According to r2SCAN+rVV10, Y2SnSe4 (Fd-3m) has a distance between the nearest tin and selenium atoms of 2.83 angstrom and a distance between the nearest yttrium and selenium atoms of 2.86 angstrom.
According to DFT-r2SCAN, Sc2Ni3Ga9 (C2/c) has a distance between the nearest nickel and gallium atoms of 2.44 angstrom and a distance between the nearest scandium and gallium atoms of 2.88 angstrom.
At the DFT-r2SCAN level, Hf3Ti3CoAs2 (P-62m) shows a distance between the nearest titanium and cobalt atoms of 2.44 angstrom, a distance between the nearest titanium and arsenic atoms of 2.76 angstrom and a distance between the nearest hafnium and arsenic atoms of 2.77 angstrom.
At the DFT-r2SCAN level, HfNi5P (P4/mmm) shows a distance between the nearest nickel and phosphorus atoms of 2.24 angstrom and a distance between the nearest hafnium and nickel atoms of 2.59 angstrom.
According to DFT-r2SCAN, Li5InSe4 (Pmmn) has a distance between the nearest lithium and selenium atoms of 2.52 angstrom and a distance between the nearest indium and selenium atoms of 2.57 angstrom.
According to DFT-r2SCAN, MgHf4Ir5 (P4/mmm) has a distance between the nearest hafnium and iridium atoms of 2.75 angstrom and a distance between the nearest magnesium and iridium atoms of 2.81 angstrom.
According to DFT-r2SCAN, RhIr2Pt2 (C2/m) has a shortest Ir–Ir distance of 2.70 angstrom, a distance between the nearest rhodium and iridium atoms of 2.71 angstrom and a distance between the nearest iridium and platinum atoms of 2.72 angstrom.
According to r2SCAN+U, Sr3Mn2ZrO9 (P-3m1) has a distance between the nearest manganese and oxygen atoms of 1.87 angstrom, a distance between the nearest zirconium and oxygen atoms of 2.06 angstrom and a distance between the nearest strontium and oxygen atoms of 2.67 angstrom.
At the r2SCAN+rVV10 level, Rb3I2Br (P-3m1) shows a distance between the nearest rubidium and bromine atoms of 3.46 angstrom and a distance between the nearest rubidium and iodine atoms of 3.63 angstrom.
At the DFT-r2SCAN level, Y3C2 (R-3c) shows a distance between the nearest yttrium and carbon atoms of 2.49 angstrom.
According to DFT-r2SCAN, Sc3ZnAl (Cmcm) has a distance between the nearest scandium and zinc atoms of 2.90 angstrom and a distance between the nearest scandium and aluminum atoms of 2.91 angstrom.
At the r2SCAN+rVV10 level, CsRb2CuCl5 (Ibam) shows a distance between the nearest copper and chlorine atoms of 2.24 angstrom, a distance between the nearest rubidium and chlorine atoms of 3.19 angstrom and a distance between the nearest cesium and chlorine atoms of 3.59 angstrom.
According to DFT-r2SCAN, GeOSe (I212121) has a distance between the nearest germanium and oxygen atoms of 1.78 angstrom and a distance between the nearest germanium and selenium atoms of 2.34 angstrom.
At the r2SCAN+rVV10 level, RbGeI3 (P212121) shows a distance between the nearest germanium and iodine atoms of 2.83 angstrom and a distance between the nearest rubidium and iodine atoms of 3.70 angstrom.
At the DFT-r2SCAN level, Pt12CuZn3 (P4/mmm) shows a distance between the nearest platinum and copper atoms of 2.73 angstrom, a shortest Pt–Pt distance of 2.73 angstrom and a distance between the nearest platinum and zinc atoms of 2.75 angstrom.
According to DFT-r2SCAN, TiNi6In (P-6m2) has a shortest Ni–Ni distance of 2.45 angstrom, a distance between the nearest titanium and nickel atoms of 2.58 angstrom and a distance between the nearest nickel and indium atoms of 2.59 angstrom.